Simulation summary

[HSE06 with r2SCAN's spin-orbit shift] 1L-MoTeSe/1L-MoSSe: calculated band gap of the bottom layer = 1.94 eV, calculated band gap of the top layer = 1.59 eV
[HSE06 with r2SCAN's spin-orbit shift] 1L-WTeSe/1L-MoS₂: calculated band gap of the bottom layer = 2.074 eV, calculated band gap of the top layer = 1.493 eV
[HSE06 with r2SCAN's spin-orbit shift] 1L-GaS/1L-GeSe: calculated band gap of the bottom layer = 1.819 eV, calculated band gap of the top layer = 3.297 eV
[HSE06 with r2SCAN's spin-orbit shift] BiITe on In2Se3-oct: calculated band gap of the bottom layer = 1.50 eV
[HSE06 with r2SCAN's spin-orbit shift] 1L-GeSe/1L-WS₂: calculated band gap of the bottom layer = 2.044 eV, calculated band gap of the top layer = 1.819 eV
[HSE06 with r2SCAN's spin-orbit shift] 1L-WS₂/1L-PtTe₂: calculated band gap of the bottom layer = 0.646 eV, calculated band gap of the top layer = 2.04 eV
[HSE06 with r2SCAN's spin-orbit shift] 1L-SnS/1L-SnSb₂Te₄: calculated band gap of the bottom layer = 0.585 eV, calculated band gap of the top layer = 2.13 eV
[HSE06 with r2SCAN's spin-orbit shift] 1L-InOCl/1L-PtSe₂: calculated band gap of the bottom layer = 1.74 eV, calculated band gap of the top layer = 4.25 eV
[HSE06 with r2SCAN's spin-orbit shift] 1L-MoS₂/1L-WSSe: calculated band gap of the bottom layer = 1.90 eV, calculated band gap of the top layer = 2.07 eV
[HSE06 with r2SCAN's spin-orbit shift] 1L-PtTe₂/1L-WTeSe: calculated band gap of the bottom layer = 1.49 eV, calculated band gap of the top layer = 0.646 eV
[HSE06 with r2SCAN's spin-orbit shift] SnSe2 on PbI2: calculated band gap of the bottom layer = 2.54 eV, calculated band gap of the top layer = 1.45 eV
[HSE06 with r2SCAN's spin-orbit shift] 1L-ZrNI/1L-MoₓW₁₋ₓS₂ (x = 0.75): calculated band gap of the bottom layer = 2.064 eV, calculated band gap of the top layer = 1.168 eV